Computed values

According to r2SCAN meta-GGA, MgS4ScY (space group #74) (T = 300 K) has a cutoff frequency for 50% of the phonon heat transport of 48 cm^-1 and a cutoff frequency for 90% of the phonon heat transport of 142 cm^-1. At the r2SCAN meta-GGA level, BaGe2P2 (space group #105) (T = 300 K) shows a cutoff frequency for 50% of the phonon heat transport of 30 cm^-1 and a cutoff frequency for 90% of the phonon heat transport of 84 cm^-1. According to r2SCAN+rVV10, P4SiSr4 (space group #137) (T = 600 K) has a cutoff frequency for 50% of the phonon heat transport of 40 cm^-1 and a cutoff frequency for 90% of the phonon heat transport of 91 cm^-1. According to r2SCAN+U, O3VZn (space group #62) (T = 300 K) has a cutoff frequency for 50% of the phonon heat transport of 81 cm^-1 and a cutoff frequency for 90% of the phonon heat transport of 265 cm^-1. According to r2SCAN meta-GGA, Y3CuSnS7 (space group P63) (at 300 K) has a cutoff frequency for 50% of the phonon heat transport of 38 cm^-1 and a cutoff frequency for 90% of the phonon heat transport of 111 cm^-1. According to r2SCAN meta-GGA, CaGa2Mg2N4 (space group #8) (T = 600 K) has a cutoff frequency for 50% of the phonon heat transport of 84 cm^-1 and a cutoff frequency for 90% of the phonon heat transport of 280 cm^-1. At the r2SCAN+U level, Mg2MoO4 (space group #91) (T = 600 K) shows a cutoff frequency for 50% of the phonon heat transport of 78 cm^-1 and a cutoff frequency for 90% of the phonon heat transport of 157 cm^-1. According to r2SCAN meta-GGA, FHfN (space group #14) (T = 300 K) has a cutoff frequency for 50% of the phonon heat transport of 82 cm^-1 and a cutoff frequency for 90% of the phonon heat transport of 553 cm^-1. According to r2SCAN meta-GGA, AlC2KO6 (space group #148) (T = 600 K) has a cutoff frequency for 50% of the phonon heat transport of 87 cm^-1 and a cutoff frequency for 90% of the phonon heat transport of 338 cm^-1. According to r2SCAN+rVV10, Cs2S3 (space group #36) (T = 300 K) has a cutoff frequency for 50% of the phonon heat transport of 25 cm^-1 and a cutoff frequency for 90% of the phonon heat transport of 50 cm^-1. At the r2SCAN meta-GGA level, Al4GeO8 (space group #12) (T = 300 K) shows a cutoff frequency for 50% of the phonon heat transport of 124 cm^-1 and a cutoff frequency for 90% of the phonon heat transport of 324 cm^-1. At the r2SCAN+U level, Mn3O7Zn (space group #148) (T = 300 K) shows a cutoff frequency for 50% of the phonon heat transport of 82 cm^-1 and a cutoff frequency for 90% of the phonon heat transport of 139 cm^-1. According to r2SCAN meta-GGA, AgMgPt2O6 (space group Cmmm) (at 300 K) has a cutoff frequency for 50% of the phonon heat transport of 76 cm^-1 and a cutoff frequency for 90% of the phonon heat transport of 192 cm^-1. According to r2SCAN meta-GGA, BaCaV2O7 (space group Pnma) (at 300 K) has a cutoff frequency for 50% of the phonon heat transport of 65 cm^-1 and a cutoff frequency for 90% of the phonon heat transport of 607 cm^-1. At the r2SCAN meta-GGA level, BKMgO3 (space group #198) (T = 300 K) shows a cutoff frequency for 50% of the phonon heat transport of 63 cm^-1 and a cutoff frequency for 90% of the phonon heat transport of 163 cm^-1. According to r2SCAN meta-GGA, Cd2S3Zn (space group #44) (T = 300 K) has a cutoff frequency for 50% of the phonon heat transport of 38 cm^-1 and a cutoff frequency for 90% of the phonon heat transport of 79 cm^-1. At the r2SCAN meta-GGA level, Ga7InO12 (space group #2) (T = 300 K) shows a cutoff frequency for 50% of the phonon heat transport of 62 cm^-1 and a cutoff frequency for 90% of the phonon heat transport of 170 cm^-1. At the r2SCAN+rVV10 level, AlCdSbSe (space group #160) (T = 300 K) shows a cutoff frequency for 50% of the phonon heat transport of 39 cm^-1 and a cutoff frequency for 90% of the phonon heat transport of 82 cm^-1. At the r2SCAN+U level, CoAs2O4 (space group P42/m) (at 600 K) shows a cutoff frequency for 50% of the phonon heat transport of 48 cm^-1 and a cutoff frequency for 90% of the phonon heat transport of 230 cm^-1. At the r2SCAN meta-GGA level, MoO4Zn (space group #14) (T = 300 K) shows a cutoff frequency for 50% of the phonon heat transport of 45 cm^-1 and a cutoff frequency for 90% of the phonon heat transport of 164 cm^-1.